PW91 run on NiCu2Hg (space group P4/mmm) finished: unit cell volume (Z = 1) = 55.99 Å³
r2SCAN run on Mg3VIr4 (space group P4/mmm) finished: volume of the conventional unit cell (Z = 1) = 114.4 Å³, volume per atom = 14.30 Å³
PBEsol run on Al2Ru (space group Fm-3m) finished: volume of the unit cell (Z = 4) = 197.1 Å³
LDA run on Cu2ZnSiO4 (space group C2/m) finished: unit cell volume = 161.2 Å³, number of atoms in the cell = 16
r2SCAN+rVV10 run on RhVS3 (space group Pna21) finished: unit cell volume (20 atoms) = 323.0 Å³
PBE run on L1₁-ordered PtCu finished: unit cell volume (hexagonal axes) = 83.69 Å³, number of formula units Z = 3, volume per atom = 13.95 Å³
r2SCAN run on Bi5Ir2O12 (space group C2/m) finished: unit cell volume = 549.9 Å³, number of atoms in the cell = 38
r2SCAN+rVV10 run on Sn2GeCdSe4 (space group Pm) finished: cell volume (Z = 1) = 204.0 Å³
SCAN+rVV10 run on KC2N2I (space group C2/m) finished: unit-cell volume (Z = 2) = 281.2 Å³, volume per atom = 23.43 Å³
r2SCAN run on Sr2Ir2In3Sn (space group Cm) finished: unit cell volume = 389.1 Å³, number of formula units Z = 2
r2SCAN run on Y5IrSn3 (space group P63/mcm) finished: cell volume V = 482.6 Å³, number of formula units Z = 2
r2SCAN run on BaInO3 (space group Pm-3m) finished: cell volume V = 75.07 Å³, number of atoms in the cell = 5, volume per atom = 15.01 Å³
MACE-MPA-0 (machine-learned potential) run on ZrCo5 (space group P6/mmm) finished: unit cell volume = 77.96 Å³, number of atoms in the cell = 6
r2SCAN run on Mn3O5(OH) (space group Cm) finished: unit cell volume = 182.8 Å³, number of atoms in the cell = 20, volume per atom = 9.140 Å³
r2SCAN+SOC run on ordered Cs1.5Na1.5As (space group R-3m) finished: unit cell volume (hexagonal axes, 24 atoms) = 979.3 Å³
PET-OMat-S (machine-learned potential) run on Li2SmNd (space group Fm-3m) finished: unit cell volume (Z = 4) = 440.9 Å³
r2SCAN run on NbRu2Pt (space group P4/mmm) finished: unit-cell volume = 59.07 Å³, number of atoms in the cell = 4
PBE run on SrMg2N2 (space group P-3m1) finished: unit cell volume = 73.39 Å³, number of atoms in the cell = 5
Stillinger-Weber (force field) run on CdHg2Te3 (space group P3m1) finished: conventional cell volume (6 atoms) = 202.8 Å³
r2SCAN+rVV10 run on Sn2S3Se (space group Cm) finished: unit-cell volume = 286.4 Å³, number of formula units Z = 2
r2SCAN run on Ca8MgZn5 (space group Amm2) finished: conventional cell volume = 796.8 Å³, number of formula units Z = 2
r2SCAN+rVV10 run on NaScGa2Cl6 (space group P21/c) finished: unit cell volume (20 atoms) = 491.6 Å³, volume per atom = 24.58 Å³
HSE06 run on Ca5Ir3S12 (space group P-62m) finished: unit cell volume = 403.9 Å³, number of formula units Z = 1
r2SCAN+rVV10 run on Cs2Cd3S4 (space group Ibam) finished: conventional cell volume = 2077 Å³, number of formula units Z = 8, volume per atom = 28.85 Å³